Simulation summary

According to HSE06 with spin-orbit coupling, α-CdIn₂Se₄ has a direct–fundamental bandgap difference ΔE_g in HSE06 with SOC of 0.00 eV and a valence-band-edge valley splitting calculated with HSE06 of 0.000 meV. According to HSE06 with spin-orbit coupling, ordered chalcopyrite P₂SnZn has a direct–fundamental bandgap difference ΔE_g in HSE06 with SOC of 0.00 eV and a valence-band-edge valley splitting calculated with HSE06 of 0.000 meV. According to HSE06 with spin-orbit coupling, Tl3SbO3 (space group R3m) has a direct–fundamental bandgap difference ΔE_g in HSE06 with SOC of 0.79 eV, a HSE06-calculated overall uniaxial share of spin polarisation at the valence band edge of 46 % and a valence-band-edge valley splitting calculated with HSE06 of 0.000 meV.